DFT results

| Formula | Space group | Theory | Result |
|---|---|---|---|
| Sr₃SbAs₂ | P6̄2m | r²SCAN+rVV10 | nearest neighbours (As–As) 2.61 Å; nearest neighbours (Sb–Sb) 2.84 Å; nearest neighbours (Sr–As) 3.12 Å |
| Cu₅Si | Cmmm | r²SCAN | nearest neighbours (Cu–Si) 2.49 Å; nearest neighbours (Cu–Cu) 2.50 Å |
| C₈H₉BrOS | P1̄ | r²SCAN+rVV10 | nearest neighbours (C–H) 1.08 Å; nearest neighbours (C–C) 1.33 Å; nearest neighbours (C–O) 1.44 Å; nearest neighbours (C–S) 1.83 Å; nearest neighbours (C–Br) 1.98 Å |
| La₂NiZnC | P4/mmm | r²SCAN | nearest neighbours (Ni–C) 1.82 Å; nearest neighbours (La–C) 2.70 Å; nearest neighbours (La–Zn) 3.25 Å |
| Ce2Te5 | Cmcm | r²SCAN+rVV10 | nearest neighbours (Te–Te) 3.14 Å; nearest neighbours (Ce–Te) 3.25 Å |
| Sc2PtAuGe2 | P3m1 | r²SCAN | nearest neighbours (Pt–Ge) 2.54 Å; nearest neighbours (Au–Ge) 2.58 Å; nearest neighbours (Sc–Pt) 2.79 Å; nearest neighbours (Sc–Ge) 2.83 Å |
| Rb2PtF6 | P-3m1 | r²SCAN | nearest neighbours (Pt–F) 1.95 Å; nearest neighbours (Rb–F) 2.95 Å |
| Y₆Ge₂AsSe₃ | C2/m | r²SCAN+rVV10 | nearest neighbours (Y–Ge) 2.82 Å; nearest neighbours (Y–As) 2.87 Å; nearest neighbours (Y–Se) 2.95 Å |
| NaBS2O8 | P2/c | r²SCAN | nearest neighbours (S–O) 1.43 Å; nearest neighbours (B–O) 1.46 Å; nearest neighbours (Na–O) 2.32 Å |
| Hf₂FeSi₂ | C2/m | r²SCAN | nearest neighbours (Fe–Si) 2.25 Å; nearest neighbours (Hf–Si) 2.68 Å |
| VNi₁₄Rh | Amm2 | r²SCAN | nearest neighbours (Ni–Ni) 2.45 Å; nearest neighbours (V–Rh) 2.48 Å |
| TlMoCl₅ | P1̄ | r²SCAN+U+rVV10 | nearest neighbours (Mo–Cl) 2.36 Å; nearest neighbours (Tl–Cl) 3.25 Å |
| Eu₅Pt₄ | Pnma | r²SCAN | nearest neighbours (Pt–Pt) 2.74 Å; nearest neighbours (Eu–Pt) 2.92 Å |
| Ti5Rh6Cu | Immm | r²SCAN | nearest neighbours (Ti–Rh) 2.57 Å; nearest neighbours (Rh–Cu) 2.73 Å |
| NaSrInAs₂ | C2/m | r²SCAN+rVV10 | nearest neighbours (In–As) 2.69 Å; nearest neighbours (Na–As) 2.87 Å; nearest neighbours (Sr–As) 3.12 Å |
| Sr₂LaGe₆ | P6/mmm | r²SCAN | nearest neighbours (Ge–Ge) 2.54 Å; nearest neighbours (La–Ge) 3.36 Å; nearest neighbours (Sr–Ge) 3.39 Å |